CuSb (#63) / r2SCAN / DOS(EF) (with SOC) 0.31 per eV per atom